AuCdGaLa (space group #216)
functional: DFT-PBEsol
conventional cell volume: 350.0 Å³
number of atoms in the cell: 16

Pb2RhF8 (space group P-1)
functional: DFT-r2SCAN
unit cell volume: 175.6 Å³
number of atoms in the cell: 11
volume per atom: 15.96 Å³

AcNRhSi (space group #129)
functional: DFT-r2SCAN
unit cell volume: 139.0 Å³
number of atoms in the cell: 8

FeSi-type CoSi
functional: DFT-PBE
unit cell volume: 87.60 Å³
number of atoms in the cell: 8